{"formula": "orthorhombic Y2Sc2GaN5", "sg": "Immm", "xc": "PET-OMat-S (machine-learned potential)", "volume [Å³ per atom]": 13}
{"formula": "orthorhombic CuCr2PuO8", "sg": "Cmmm", "xc": "r2SCAN+U", "interband ε2 (0.5 eV)": 14, "interband ε2 (0.75 eV)": 4.6, "interband ε2 (1 eV)": 6.5, "interband ε2 (1.25 eV)": 12, "interband ε2 (1.5 eV)": 7.4, "interband ε2 (2 eV)": 4.5}